Simulation summary

| compound | space group | method | remark | result |
|---|---|---|---|---|
| LiGdSiO₄ | No. 82 | HSE | - | unit cell volume 157.5 Å³; number of formula units Z 2 |
| BeMn₃Se₄ | No. 160 | GGA-PBEsol | not the ground state | unit cell volume (hexagonal axes) 535.7 Å³; number of formula units Z 3 |
| SnGe₁₂C₃ | No. 6 | GFN1-xTB (tight binding) | - | unit cell volume (16 atoms) 321.7 Å³; volume per atom 20.10 Å³ |
| Sr₅V₆O₁₈ | No. 47 | r²SCAN | - | unit cell volume (29 atoms) 330.3 Å³; volume per atom 11.39 Å³ |
| SrIr₂In₂ | No. 129 | PET-MAD-S 1.6 (machine-learned potential) | - | unit cell volume 226.8 Å³; number of formula units Z 2 |
| TaMo₅ | No. 123 | EAM (force field) | - | unit cell volume 95.69 Å³; number of atoms in the cell 6 |
| ordered TiSi₀.₅Ge₁.₅ | No. 8 | PET-OMAD-S (machine-learned potential) | - | unit cell volume (12 atoms) 182.1 Å³ |
| MoPd₃ | No. 166 | AM05 | - | unit cell volume (hexagonal axes, 12 atoms) 175.8 Å³ |
| MgCuMn4O8 | F-43m | CHGNet 0.3.0 (machine-learned potential) | - | unit cell volume (56 atoms) 622.0 Å³ |
| Pb2NCl | R-3m | PET-MAD-S 1.6 (machine-learned potential) | - | unit cell volume (hexagonal axes) 274.5 Å³; number of formula units Z 3 |
| Ti₇In₂B₁₂ | No. 71 | GGA-PBEsol | - | unit cell volume 429.7 Å³; number of atoms in the cell 42 |
| GeHf₅N₈ | No. 6 | PET-OMat-S+D3(BJ) (machine-learned potential) | - | unit cell volume 212.5 Å³; number of atoms in the cell 14; volume per atom 15.18 Å³ |
| FrPtCl₆ | No. 166 | GGA-PBEsol | - | unit cell volume (hexagonal axes, Z = 3) 707.0 Å³; volume per atom 29.46 Å³ |
| yttrium oxyselenide | No. 139 | r2SCAN+rVV10 | - | unit cell volume (10 atoms) 174.2 Å³ |
| Si2GeSn | Pmma | PET-OMAD-S (machine-learned potential) | - | unit cell volume 190.6 Å³; number of formula units Z 2 |
| osmium(VI) oxide | No. 221 | r²SCAN | doubtful: two programs disagree under PBEsol | unit cell volume 52.62 Å³; number of atoms in the cell 4 |